compound  symmetry  system  method  remark  result
trigonal Ir2RuSc3  P-3m1, trigonal  -  DFT (r2SCAN)  -  occupation n_3d per Sc atom 1.9; centre of gravity of the occupied Sc 3d states with respect to the Fermi energy -2.34 eV; occupation n_4d per Ru atom 7.5; centre of gravity of the occupied Ru 4d states with respect to the Fermi energy -1.79 eV; occupation n_5d per Ir atom 8.1; centre of gravity of the occupied Ir 5d states with respect to the Fermi energy -2.70 eV
tetragonal MnLaSbO  P4/nmm, tetragonal  at a temperature of 300 K  DFT (r2SCAN)  -  median vg (heat carriers, lowest-κ direction) 1.8 km s⁻¹; κ-weighted median phonon lifetime for transport along the least conductive direction 43 ps
triclinic GaSO4F (001)  P-1, triclinic  outermost layer a half layer of Ga, subsurface O, from the bulk band edges  hybrid DFT (HSE06)  -  surface ionization energy 10.55 eV
Y3Ni4  Immm  -  DFT (r2SCAN)  -  spectral width of the indefinite-permittivity range 0.00 eV; mean imaginary dielectric constant ε₂ due to interband transitions at wavelengths of 800 to 2500 nm 36
LaIr4B4  P42/n  -  DFT (r2SCAN)  -  DOS at EF with SOC 0.25 per eV per atom; cohesive energy with SOC 6.64 eV per atom
Mn2HfGeN4  Cm  -  DFT (r2SCAN)  not the ground state; doubtful: two programs disagree under PBEsol  ΔEf -0.41 eV per atom
tetragonal AlSc2CaO  P4/mmm, tetragonal  -  DFT (r2SCAN)  -  magnitude of the Sc quadrupole coupling constant 14.4 MHz; highest ν_NQR(Sc) 2.77 MHz; zz component of the Al electric-field-gradient tensor in its principal axis system 0.49 ×10²¹ V/m²; (Vxx − Vyy)/Vzz at the Al site 0.00; magnitude of the Al quadrupole coupling constant 1.75 MHz; highest ν_NQR(Al) 0.525 MHz
CsRa2Co2F9  R3m  -  r²SCAN+U  -  hole effective mass in the ab plane 38 m_e
TlInCr2O8  P-3m1  -  hybrid DFT (HSE06)  -  theoretical band gap 4.03 eV
cubic Zn6AuPtBa2  Fm-3m, cubic  -  DFT (r2SCAN)  -  DOS at EF with SOC 0.52 per eV per atom
rhombohedral NpBi3K3Se8  R-3m, rhombohedral  -  r²SCAN+rVV10  -  volume per atom 31.7 Å^3/atom
Hf2Pd  I4/mmm  -  DFT (r2SCAN)  -  CIE 1976 lightness 80; CIELAB a* 3; b* 3; C*ab 5
monoclinic Rh2Ni3Se8  C2/m, monoclinic  -  DFT (r2SCAN)  -  ΔEf -0.35 eV per atom
Mg2Y3Al  P-3m1  on the lattice of Mg2Y3In  LDA (VWN)+SOC  -  D(E) averaged from about 0.2 eV below to about 0.2 eV above EF 1.046 states/eV per atom
Ba3Ce2PuO9  P-3m1  -  DFT (r2SCAN)  -  μ_Pu 3.55 Bohr magnetons
rhombohedral SrZr4As6O24  R-3, rhombohedral  -  DFT (r2SCAN)  -  square root of the c-axis mean-square displacement (MSD) of Sr at 298 K 0.074 angstrom; square root of the mean-square displacement (MSD) of Sr along an axis normal to c at 298 K 0.199 angstrom; square root of the c-axis mean-square displacement (MSD) of Zr at 298 K 0.071 angstrom; square root of the mean-square displacement (MSD) of Zr along an axis normal to c at 298 K 0.080 angstrom; square root of the c-axis mean-square displacement (MSD) of As at 298 K 0.088 angstrom; square root of the mean-square displacement (MSD) of As along an axis normal to c at 298 K 0.081 angstrom
tetragonal V4InCuS8  I-4m2, tetragonal  -  hybrid DFT (HSE06)  -  theoretical minimum direct energy gap 1.62 eV
monoclinic Sn2Te5  C2/m, monoclinic  -  DFT-LDA  -  theoretical minimum direct band gap 0.481 eV
MnFe3Si8  P4/mmm  (104) surface, ending in 4 Si over MnFe3  DFT (r2SCAN)  -  directionally averaged tensile surface stress 0.1 N/m
orthorhombic PdPtMg2  Cmmm, orthorhombic  -  DFT (r2SCAN)  -  ΔEf -0.83 eV per atom
tetragonal NiCaGe  P4/nmm, tetragonal  -  DFT (r2SCAN)  -  plasma frequency along the a axis 4.8 eV; ωp (E ∥ c) 2.8 eV
monoclinic GaYN2  P2/m, monoclinic  using the ScGaN2 cell parameters  r²SCAN+D3(BJ)-ATM  -  average ε∞ 7.948; mean long-wavelength refractive index 2.819
tetragonal AlPtRuTi  P4mm, tetragonal  -  vdW-DF-cx  -  theoretical band gap 0.00 eV
Y2MoO6  I41/acd  -  DFT (r2SCAN)  -  me* in the ab plane 3.1 m_e; electron effective mass along c 46 m_e
tetragonal VCoMg14O16  P4/mmm, tetragonal  -  r²SCAN+U  -  largest sphere-integrated spin magnetic moment 2.59 Bohr magnetons
triclinic C12H9ClN2O  P-1, triclinic  -  hybrid DFT (HSE06)  -  theoretical minimum direct energy gap 3.59 eV; theoretical Eg^SOC 3.55 eV
orthorhombic SnRbCs2Sb2  Ibam, orthorhombic  -  r²SCAN+rVV10  -  orbital-resolved DOS at EF for Sn 5s (eV⁻¹ per Sn atom) 0.43; orbital-resolved DOS at EF for Sn 5p (eV⁻¹ per Sn atom) 0.067; orbital-resolved DOS at EF for Sb 5s (eV⁻¹ per Sb atom) 0.011; orbital-resolved DOS at EF for Sb 5p (eV⁻¹ per Sb atom) 0.60
Eu(CH3ON)2(HCO2)3  C2  -  DFT (r2SCAN)  -  energy above the convex hull 128 meV/atom; E_coh per atom 4.73 eV per atom; ρ 2.43 g cm⁻³
triclinic MoPr2B2O9  P-1, triclinic  -  r²SCAN shifted to the HSE06 gap  4f levels left out  direct optical absorption onset E_onset at 1 μm⁻¹ 4.94 eV; theoretical absorption threshold measured from the band-gap energy 0.20 eV; direct optical absorption onset E_onset at 10 μm⁻¹ 5.62 eV; coefficient of direct absorption for 589 nm light 0.00 per μm; photovoltaic efficiency limit of a 0.5 μm film from direct optical transitions 0.0 %
Pmmn Cu3Al(100) on P-3m1 La2O3(0001)  -  -  r²SCAN+rVV10  -  shortest interatomic distance across the interface 1.83 angstrom; interfacial dipole 1.81 eV
tetragonal AlAu12Ag3  P4/mmm, tetragonal  -  DFT (r2SCAN)  -  interband ε2 at 3 eV 7.9; interband ε2 at 5 eV 4.4
monoclinic C8H16CuF6N4O4V  P2/c, monoclinic  -  r²SCAN+rVV10  -  average QTAIM charge of F -0.70 e